Calculations on tetragonal ordered ZnSe0.5Te0.5 in P-4m2, #115 (-2.4% biaxial strain in the (001) plane) with Stillinger-Weber (force field) yield a volume of 25 Å³/atom.
Calculations on gray As with r2SCAN+rVV10 yield a density of 5.67 g/cm³, an energy above competing phases of 0 meV/atom, a cohesive energy of 3.06 eV/atom and a states at Fermi level of 0.09 per eV per atom. Experiment gives it a density of 5.72 g/cm³ (grey metallic (rhombohedral)) and a cohesive energy of 285.3 kJ/mol.
Calculations on monoclinic Mn5 Na6 Te8 in C2, #5 with r2SCAN yield a density of 4.09 g/cm³, an energy above competing phases of 31 meV/atom and a cohesive energy of 3.00 eV/atom.
With LAK, we obtain for tetragonal ordered Mg0.5Zn0.5Te in P-4m2, #115 a volume of 32 Å³/atom.
With r2SCAN, we obtain for trigonal Be2 H2 Th1 in P-3m1, #164 a volume of 11 Å³/atom.
Calculations on rutile MgF2 in P42/mnm, #136 (+1.5% biaxial strain in the (001) plane) with PBE yield a static permittivity of 6. In experiments on unstrained MgF2 (P42/mnm), the static permittivity is 5 (bulk value).
Calculations on hexagonal ordered Rb0.5K0.5O in P-62m, #189 with r2SCAN yield a mean electron mass of 0.76 m_e.
With rev-vdW-DF2, we obtain for 2H-CuGaO2 (remark: doubtful) a hole mass (harmonic mean over directions) of 2.473 m_e.
Calculations on trigonal Ba2 I1 N1 in P-3m1, #164 with r2SCAN+rVV10 yield a change of the mean refractive index with pressure of 18.80 10⁻³ per GPa, a largest stress-optic coefficient of 99.1 per TPa, a largest acousto-optic figure of merit for longitudinal sound of 42.4 10⁻¹⁵ s³/kg and a largest Brillouin figure n⁷p²/ρv of 639.1 10⁻⁹ m² s/kg.
With r2SCAN+rVV10, we obtain for ThAlCN in P4/nmm a calculated band gap of 1.1 eV.
Calculations on tetragonal Pd1 Si3 Sr1 in I4mm, #107 with phonons alone in r2SCAN, at 300 K yield a mean free path of electrons at 300 K in r2SCAN of 7.1 nm.
Calculations on orthorhombic Bi1 Sb1 in Imm2, #44 with r2SCAN+D4 yield a density of 8.27 g/cm³, an energy above competing phases of 8 meV/atom and a states at Fermi level of 0.03 per eV per atom. Experiment gives Bi1 Sb1 (R-3m) a density of 8.392 g/cm³ (284.15 K, specific gravity of Bi-Sb alloy).
With r2SCAN, we obtain for cubic K3 Pt4 Ti1 in I-43m, #217 an energy of formation of 0.2 eV/atom.
Calculations on La2CH2 in Pnma with r2SCAN+rVV10 yield a density of 5.68 g/cm³, a cohesive energy of 4.47 eV/atom and a states at Fermi level of 0.055 per eV per atom.
With r2SCAN, we obtain for cubic Co8 Fe7 Sb1 in Pm-3m, #221 an energy of formation of -0.1 eV/atom.
With PBE, we obtain for rhombohedral Mo1 Si2 Zr1 in R-3m, #166 (on the lattice of ZrTaSi2) a density of states within about 0.2 eV of the Fermi level of 0.637 states/eV per atom and a mean Fermi velocity of 3.313 10⁵ m/s.
With r2SCAN+U, we obtain for tetragonal Au1 F6 K1 Ni1 in I-4m2, #119 an energy of formation of -1.9 eV/atom.
Calculations on rhombohedral Fe3 Mo1 O6 in R3, #146 with HSE06 yield a calculated least direct gap of 1.09 eV.
Calculations on CoMnPdF6 in P312 (double counting: following, kelvin: 600) with PBEsol+DMFT at 600 K yield a magnetic ions' share of the states at the poorer edge of the gap by DMFT, taken as 0 if there is no gap or a wide band sets it of 79 %.
Calculations on MoWN2 in P-3m1 (3 + 3 superlattice) with PBE yield an energy of formation of -0.3 eV/atom.
With PBE, we obtain for the (11-20) surface of ThAg2 in P6/mmm a work function of 3.7 eV.
With PBE, we obtain for GdPt3Si in P4mm a density of 14.06 g/cm³, an energy above competing phases of -73 meV/atom, a cohesive energy of 6.04 eV/atom and a states at Fermi level of 0.57 per eV per atom.
With r2SCAN with spin-orbit coupling, we obtain for tetragonal Al1 Ga1 K2 Te4 in I-42m, #121 a spin splitting at the valence edge in r2SCAN of 0.000 meV, a Rashba coefficient of the valence edge in r2SCAN of 0.00 eV Å, a spin splitting at the conduction edge in r2SCAN of 0.000 meV, a Rashba coefficient of the conduction edge in r2SCAN of 0.01 eV Å and a valley splitting of the valence edge in r2SCAN of 0.000 meV.
Calculations on triclinic Rb2 S6 Sb2 Ti1 in P-1, #2 with r2SCAN+rVV10 yield a density of 3.65 g/cm³, an energy above competing phases of 31 meV/atom and a cohesive energy of 3.80 eV/atom.
With PBEsol+D3(BJ), we obtain for rhombohedral Al1 As2 B1 in R3m, #160 (+0.8% biaxial strain in the (0001) plane) a volume of 18 Å³/atom.
With PBE, we obtain for trigonal Ga1 N3 Sc1 Y1 in P3m1, #156 a calculated band gap of 0.8 eV.
With r2SCAN+rVV10, we obtain for NaCl-type CaSe a volume of 26 Å³/atom.
With HSE06, we obtain for CdSb in Pbca a calculated band gap of 0.5 eV. When it is measured, the band gap is 0.5 eV.
With r2SCAN, we obtain for orthorhombic Cu1 Lu1 Pb1 S1 Se2 in Pnma, #62 a calculated band gap of 1.4 eV.
With r2SCAN+rVV10, we obtain for orthorhombic K2 P1 Pt1 in Cmcm, #63 an energy of formation of -0.6 eV/atom.
With a learned potential, quasi-harmonic to first order, on a structure that the potential relaxed and DFT didn't, we obtain for cubic Br3 La3 Pd1 in I4132, #214 a thermal expansion along c at 300 K by a learned potential of 12.8 10⁻⁶/K.
Calculations on monoclinic Au1 Cl4 Ga1 in C2/m, #12 with HSE06 yield a calculated least direct gap of 4.11 eV.